Calculated properties

rock-salt InSe [#225] by HSE06 => cell volume (8 atoms) 200.5 Å³, volume per atom 25.07 Å³
Fe2RbS3 [#63] by MACE-MPA-0 (machine-learned potential) => cell volume (Z = 4) 530.0 Å³
half-Heusler NiTiSi by LDA => cell volume 163.8 Å³, number of atoms in the cell 12, volume per atom 13.65 Å³
Pb2CGe [#8] by SevenNet-l3i5 (machine-learned potential) => cell volume 415.0 Å³, number of atoms in the cell 16
Ga3W2 [#2] by r2SCAN => cell volume (Z = 1) 75.74 Å³
ZnPdLa2 [#11] by r2SCAN => cell volume (8 atoms) 213.3 Å³, volume per atom 26.66 Å³
Sn2LiAs2 [#166] by PBEsol => cell volume (hexagonal axes, 15 atoms) 342.2 Å³, volume per atom 22.81 Å³
ordered In0.75Ga0.25P [#156] by MACE-MPA-0 (machine-learned potential) => cell volume 202.3 Å³, number of atoms in the cell 8, volume per atom 25.29 Å³
Cs2Sb2O2F10 [#10] by r2SCAN+rVV10 => cell volume (16 atoms) 286.2 Å³, volume per atom 17.89 Å³
W4S5Se3 [#6] by PBE+D3(BJ) => cell volume 220.2 Å³, number of formula units Z 1
Nb2InScO8 [#3] by LDA => cell volume (Z = 1) 136.2 Å³
alpha-P4S3 [Pnma] by HSE06+D3 => cell volume 1269 Å³, number of atoms in the cell 56
Mg2Cu3SbO6 [#167] by r2SCAN => cell volume (hexagonal axes) 852.5 Å³, number of formula units Z 6
HfO2 [#181] by PBE => cell volume (9 atoms) 223.8 Å³
Mg3CaC6 [#6] by r2SCAN => cell volume 136.2 Å³, number of formula units Z 1
BaRhIrSn2 [P4/nmm] by r2SCAN => cell volume 233.9 Å³, number of formula units Z 2